compound, symmetry, system, theory, remark, result
HfSnSi₂O₇, "C2, monoclinic", H interstitial defect, r²SCAN with HSE06 band edges, -, transition level above valence band (+1/-1) 1.99 eV; transition level below conduction band (+1/-1) 2.18 eV
Ruddlesden-Popper SrLa₂Al₂O₇, -, "substitutional F on the O site, 2b site (0, 0, 0.5)", r²SCAN with HSE06 band edges, further charges may be stable, transition level above valence band (+1/0) 4.35 eV; transition level below conduction band (+1/0) 0.02 eV
Bi₄Ta₂O₁₁, "P1̄, triclinic", "substitutional Sn on the Bi site, Wyckoff position 2i (0.07, 0.05, 0.32)", HSE, -, transition level above valence band (+1/-1) 1.73 eV; transition level below conduction band (+1/-1) 2.33 eV
monoclinic ZrO₂, "P2₁/c, monoclinic", O self-interstitial, DD-RSH-CAM, -, transition level above valence band (+2/+1) 1.52 eV; transition level below conduction band (+2/+1) 4.65 eV; transition level above valence band (+1/0) 1.56 eV; transition level below conduction band (+1/0) 4.60 eV; transition level above valence band (0/-2) 3.22 eV; transition level below conduction band (0/-2) 2.94 eV
MgGeTe₂, "R3̄m, rhombohedral", missing Te atom, r²SCAN+rVV10 with HSE06 band edges, further charges may be stable, transition level above valence band (+2/0) 0.46 eV; transition level below conduction band (+2/0) 0.17 eV
HoAsO₄, "I4₁/amd, tetragonal", O self-interstitial, r²SCAN with HSE06 band edges, 4f levels left out, transition level above valence band (-1/-2) 3.44 eV; transition level below conduction band (-1/-2) 2.63 eV
Al₂GeSe, "I4̄2d, tetragonal", substitutional N on the Ge site, r²SCAN with HSE06 band edges, -, transition level above valence band (+1/-1) 1.20 eV; transition level below conduction band (+1/-1) 0.61 eV
BaCaO2, Pnma, "N on O's site, site 4c at 0.22 0.25 0.48", HSE, -, transition level above valence band (+3/+2) 0.69 eV; transition level below conduction band (+3/+2) 3.58 eV; transition level above valence band (0/-1) 2.15 eV; transition level below conduction band (0/-1) 2.12 eV
InGa2As3, Cc, As on In's site, r²SCAN+rVV10 with HSE06 band edges, -, transition level above valence band (+2/+1) 0.28 eV; transition level below conduction band (+2/+1) 0.72 eV; transition level above valence band (+1/0) 0.66 eV; transition level below conduction band (+1/0) 0.35 eV
monoclinic HfO2, P21/c, Mg on Hf's site next to a vacancy of O, r²SCAN, -, transition level above valence band (0/-1) 3.63 eV; transition level above valence band (-1/-2) 4.23 eV
h-BN, P63/mmc, vacancy of B next to a vacancy of N, r²SCAN, the host may rearrange around v_B–v_N(+1), transition level above valence band (+1/0) 0.07 eV
corundum-type In₂S₃, -, In self-interstitial, r²SCAN with HSE06 band edges, further charges may be stable, transition level above valence band (+3/+2) 1.35 eV; transition level below conduction band (+3/+2) 0.04 eV; transition level above valence band (+2/+1) 1.37 eV; transition level below conduction band (+2/+1) 0.02 eV; transition level above valence band (+1/0) 1.39 eV; transition level below conduction band (+1/0) 0.00 eV
AlN, F-43m, Si on N's site, r²SCAN with HSE06 band edges, further charges may be stable, transition level above valence band (0/-1) 3.25 eV; transition level below conduction band (0/-1) 1.30 eV
MgBeO₂, "Pna2₁, orthorhombic", H interstitial defect, HSE, -, transition level above valence band (+1/-1) 4.63 eV; transition level below conduction band (+1/-1) 1.93 eV
B-Ta₂O₅, -, Al interstitial defect, DD-RSH-CAM, -, transition level above valence band (+3/+2) 4.72 eV; transition level below conduction band (+3/+2) 0.99 eV
Rb₂NaHoF₆, "I4/m, tetragonal", H interstitial defect, r²SCAN with HSE06 band edges, 4f levels left out, transition level above valence band (+1/-1) 6.16 eV; transition level below conduction band (+1/-1) 2.73 eV
β-Ga2O3, C2/m, interstitial N, r²SCAN with HSE06 band edges, further charges may be stable, transition level above valence band (+3/+2) 1.49 eV; transition level below conduction band (+3/+2) 2.69 eV; transition level above valence band (+2/+1) 1.61 eV; transition level below conduction band (+2/+1) 2.57 eV; transition level above valence band (+1/0) 2.13 eV; transition level below conduction band (+1/0) 2.05 eV
YBO2Se, Cmc21, Mg on Y's site, DD-RSH-CAM, further charges may be stable, transition level above valence band (0/-1) 1.03 eV; transition level below conduction band (0/-1) 3.28 eV
ZnSc₂S₄, "Fd3̄m, cubic", Zn-on-S antisite defect, DD-RSH-CAM, -, transition level above valence band (+2/+1) 1.96 eV; transition level below conduction band (+2/+1) 0.07 eV; transition level above valence band (+1/0) 2.01 eV; transition level below conduction band (+1/0) 0.02 eV
ZrP₂S₆, "P4₂/m, tetragonal", "missing S atom, Wyckoff position 4j (0.18, 0.84, 0)", DD-RSH-CAM, "From another starting structure this defect rearranged the whole cell, so a lower form exists, its energies are upper limits, and its levels may be wrong", transition level above valence band (+2/+1) 0.21 eV; transition level below conduction band (+2/+1) 2.83 eV; transition level above valence band (+1/0) 0.69 eV; transition level below conduction band (+1/0) 2.35 eV
CaF2, Fm-3m, interstitial F, PBE0, the host may rearrange around F_i(+1), transition level above valence band (+1/0) 1.16 eV
Ba₃Sc(CO₃)F₇, "Cmcm, orthorhombic", "substitutional S on the F site, Wyck. 16h, x/a = 0.12, y/b = 0.24, z/c = 0.5", r²SCAN with HSE06 band edges, further charges may be stable, transition level above valence band (+3/+2) 1.19 eV; transition level below conduction band (+3/+2) 5.96 eV; transition level above valence band (+2/+1) 1.49 eV; transition level below conduction band (+2/+1) 5.66 eV; transition level above valence band (+1/0) 2.00 eV; transition level below conduction band (+1/0) 5.15 eV
MgTa₂Ir₃Sb₃, "Cc, monoclinic", "substitutional Se on the Sb site, site at 0.27 0.42 0.75, multiplicity 4, Wyckoff letter a", r²SCAN with HSE06 band edges, -, transition level above valence band (+1/0) 1.22 eV; transition level below conduction band (+1/0) 0.30 eV
Ca₂BiGaO₆, "P2₁/c, monoclinic", "substitutional N on the O site, 4e site (0.36, 0.21, 0.05)", r²SCAN with HSE06 band edges, -, transition level above valence band (0/-1) 2.32 eV; transition level below conduction band (0/-1) 0.42 eV